Computed values

## Cs₄KCuO₂Se in P4/mmm
MACE-MPA-0+D3(BJ) (machine-learned potential) results
volume of the conventional unit cell: 305.4 Å³
number of atoms in the cell: 9

## InGaSTe in P-6m2
PBE+D3(BJ) results
volume of the conventional unit cell: 224.0 Å³
number of formula units Z: 2

## La4H8Br3Cl in Pm
rev-vdW-DF2 results
volume of the conventional unit cell (16 atoms): 291.2 Å³

## hafnium aluminum carbide (Hf₃AlC) in Cmcm
GGA-PBEsol results
volume of the conventional unit cell: 339.4 Å³
number of atoms in the cell: 20

## NdLuO₂Br₂ in P4mm
r²SCAN+rVV10 results
volume of the conventional unit cell: 121.8 Å³
number of atoms in the cell: 6

## HoBi₂O₄I in P4/mmm
GGA-PBE results
volume of the conventional unit cell: 150.9 Å³
number of formula units Z: 1

## hafnium vanadium tungsten oxide (Hf₂V₂WO₁₂) in Pbcn
r²SCAN results
volume of the conventional unit cell: 1186 Å³
number of formula units Z: 4

## intermetallic Mg₄Cd₂Y₃Ag₃ in Imm2
SevenNet-0 (machine-learned potential) results
volume of the conventional unit cell (24 atoms): 536.7 Å³

## K₂Fe(TeO₄)₂·2H₂O in P-1
r²SCAN+U results
volume of the conventional unit cell (Z = 1): 259.4 Å³

## intermetallic MgYNi₂Ga₂ in P-3m1
r²SCAN results
volume of the conventional unit cell: 99.47 Å³
number of atoms in the cell: 6

## calcium cobalt oxide (CaCo₂O₄) in I4₁/a
r²SCAN+U results
volume of the conventional unit cell: 309.4 Å³
number of formula units Z: 4

## potassium nickel telluride (KNi₂Te₂) in Fmmm
r²SCAN results
volume of the conventional unit cell: 478.6 Å³
number of formula units Z: 4

## double perovskite Sr₂CdTeO₆
r²SCAN+rVV10 results
volume of the conventional unit cell: 272.4 Å³
number of formula units Z: 2

## indium aluminum phosphide (InAl₂P₃) in P3m1
GGA-PBEsol results
volume of the conventional unit cell: 131.8 Å³
number of atoms in the cell: 6
volume per atom: 21.97 Å³

## intermetallic ZrPd₄Zn₅ in P4/mmm
MACE-MPA-0 (machine-learned potential) results
volume of the conventional unit cell (Z = 1): 152.8 Å³

## hexagonal LiZnSb in P6₃mc
GGA-PBEsol results
volume of the conventional unit cell: 119.0 Å³
number of formula units Z: 2
volume per atom: 19.83 Å³

## GaSb-I
r²SCAN results
volume of the conventional unit cell (8 atoms): 230.5 Å³
volume per atom: 28.81 Å³

## samarium gallium antimonide (SmGaSb₂) in C222₁
r²SCAN+rVV10 results
volume of the conventional unit cell (16 atoms): 413.0 Å³

## NH₄CuCl₃ in P-4m2
r²SCAN results
volume of the conventional unit cell (9 atoms): 112.7 Å³

## sodium lanthanum oxide (Na₃LaO₃) in Pm-3m
r²SCAN results
volume of the conventional unit cell (7 atoms): 115.1 Å³
volume per atom: 16.45 Å³

## Ti3Pd in Pm-3n
GGA-PBEsol results
volume of the conventional unit cell (8 atoms): 124.7 Å³

## La₃Au₃SbAs₂H₃ in R3
HSE results
volume of the conventional unit cell (hexagonal axes): 699.5 Å³
number of atoms in the cell: 36

## intermetallic CdYAl₄ in Immm
SG4 results
volume of the conventional unit cell (12 atoms): 233.2 Å³

## tantalum boride (TaB₃) in P-62m
r²SCAN results
volume of the conventional unit cell (Z = 5): 170.0 Å³

## intermetallic Pt₂AuAl in P4/mmm
r²SCAN results
volume of the conventional unit cell: 61.24 Å³
number of formula units Z: 1
volume per atom: 15.31 Å³

## hafnium selenide (HfSe) in P4/nmm
rVV10 results
volume of the conventional unit cell: 83.04 Å³
number of atoms in the cell: 4
volume per atom: 20.76 Å³

## intermetallic NaAlGa in P4/nmm
PBE+D3(BJ) results
volume of the conventional unit cell: 125.8 Å³
number of atoms in the cell: 6

## bismuth sulfide (Bi₂S₃) in R-3m
r²SCAN+D4 results
volume of the conventional unit cell (hexagonal axes): 1192 Å³
number of atoms in the cell: 45

## intermetallic SrCaPdGa in Amm2
r²SCAN results
volume of the conventional unit cell: 221.5 Å³
number of atoms in the cell: 8
volume per atom: 27.69 Å³

## Zr₅NbB₄C in C2/m
r²SCAN results
volume of the conventional unit cell: 330.2 Å³
number of atoms in the cell: 22

## lithium copper oxide (LiCuO₂) in C2/m
r²SCAN+rVV10 results
volume of the conventional unit cell (Z = 2): 73.06 Å³
volume per atom: 9.132 Å³

## magnesium zinc selenide (Mg₃ZnSe₄) in R-3m
GGA-PBEsol results
volume of the conventional unit cell (hexagonal axes): 474.2 Å³
number of atoms in the cell: 24
volume per atom: 19.76 Å³